Calculations on Nb₂Te [#129] with Eliashberg theory (on r2SCAN's linear response, with PBEsol's spin-orbit correction) yield a r2SCAN electronic specific heat coefficient γ, including any spin-orbit correction of 14.69 mJ/(mol K²), an anisotropic Eliashberg Tc (r2SCAN, with any spin-orbit correction) of 10.9 K, a λ of 1.11, a superconducting transition temperature from isotropic Eliashberg theory of 10.4 K, a r2SCAN pairing gap variation over the Fermi surface, with spin-orbit correction if any of 48 % and a defect-free London length λL calculated with r2SCAN, including the spin-orbit correction if any of 130 nm.